With r2SCAN meta-GGA, we obtain for V3Al in Pm-3n a volume-normalised absorption cross-section of a small spherical particle in water over 400–700 nm of 11 μm²/μm³ and a volume-normalised absorption cross-section of a small spherical particle in water over 700–1350 nm of 4.2 μm²/μm³.
Calculations on CaCu6Sb4 in P-6 with r2SCAN meta-GGA yield a volume-normalised absorption cross-section of a small spherical particle in water over 400–700 nm of 15 μm²/μm³ and a volume-normalised absorption cross-section of a small spherical particle in water over 700–1350 nm of 5.3 μm²/μm³.
Calculations on IrSn3Ge in C2/m with r2SCAN meta-GGA yield a volume-normalised absorption cross-section of a small spherical particle in water over 400–700 nm of 9.5 μm²/μm³ and a volume-normalised absorption cross-section of a small spherical particle in water over 700–1350 nm of 3.4 μm²/μm³.
With r2SCAN meta-GGA, we obtain for Zr2CoZn in P4/mmm a volume-normalised absorption cross-section of a small spherical particle in water over 400–700 nm of 13 μm²/μm³ and a volume-normalised absorption cross-section of a small spherical particle in water over 700–1350 nm of 5.3 μm²/μm³.
With r2SCAN+rVV10, we obtain for ZnAu2GeTe4 in I-42m a volume-normalised absorption cross-section of a small spherical particle in water over 400–700 nm of 8.8 μm²/μm³ and a volume-normalised absorption cross-section of a small spherical particle in water over 700–1350 nm of 5.6 μm²/μm³.
With r2SCAN meta-GGA, we obtain for TiCuAgZn in F-43m a volume-normalised absorption cross-section of a small spherical particle in water over 400–700 nm of 16 μm²/μm³ and a volume-normalised absorption cross-section of a small spherical particle in water over 700–1350 nm of 6.9 μm²/μm³.
Calculations on SrCa2GaO in P4/mmm with r2SCAN meta-GGA yield a volume-normalised absorption cross-section of a small spherical particle in water over 400–700 nm of 17 μm²/μm³ and a volume-normalised absorption cross-section of a small spherical particle in water over 700–1350 nm of 14 μm²/μm³.
With r2SCAN meta-GGA, we obtain for Sr5Si3 in I4/mcm a volume-normalised absorption cross-section of a small spherical particle in water over 400–700 nm of 14 μm²/μm³ and a volume-normalised absorption cross-section of a small spherical particle in water over 700–1350 nm of 3.9 μm²/μm³.
With r2SCAN meta-GGA, we obtain for YPd2Sn in P21/m a volume-normalised absorption cross-section of a small spherical particle in water over 400–700 nm of 24 μm²/μm³ and a volume-normalised absorption cross-section of a small spherical particle in water over 700–1350 nm of 6.3 μm²/μm³.
Calculations on Sc6Sn2C in Fm-3m with r2SCAN meta-GGA yield a volume-normalised absorption cross-section of a small spherical particle in water over 400–700 nm of 14 μm²/μm³ and a volume-normalised absorption cross-section of a small spherical particle in water over 700–1350 nm of 8.0 μm²/μm³.
Calculations on La3GeSe2 in Immm with r2SCAN+rVV10 yield a volume-normalised absorption cross-section of a small spherical particle in water over 400–700 nm of 15 μm²/μm³ and a volume-normalised absorption cross-section of a small spherical particle in water over 700–1350 nm of 10 μm²/μm³.
Calculations on Ca2RhIr3P4 in P-4m2 with r2SCAN meta-GGA yield a volume-normalised absorption cross-section of a small spherical particle in water over 400–700 nm of 21 μm²/μm³ and a volume-normalised absorption cross-section of a small spherical particle in water over 700–1350 nm of 6.4 μm²/μm³.
With r2SCAN meta-GGA, we obtain for TiAuZn2 in F-43m a volume-normalised absorption cross-section of a small spherical particle in water over 400–700 nm of 14 μm²/μm³ and a volume-normalised absorption cross-section of a small spherical particle in water over 700–1350 nm of 5.5 μm²/μm³.
With r2SCAN meta-GGA, we obtain for Ti5SbP2 in I4/mcm a volume-normalised absorption cross-section of a small spherical particle in water over 400–700 nm of 17 μm²/μm³ and a volume-normalised absorption cross-section of a small spherical particle in water over 700–1350 nm of 5.2 μm²/μm³.
Calculations on Sc6AsSe5 in C2/m with r2SCAN meta-GGA yield a volume-normalised absorption cross-section of a small spherical particle in water over 400–700 nm of 23 μm²/μm³ and a volume-normalised absorption cross-section of a small spherical particle in water over 700–1350 nm of 18 μm²/μm³.
Calculations on Pd8Zn2P in P4/mmm with r2SCAN meta-GGA yield a volume-normalised absorption cross-section of a small spherical particle in water over 400–700 nm of 16 μm²/μm³ and a volume-normalised absorption cross-section of a small spherical particle in water over 700–1350 nm of 4.7 μm²/μm³.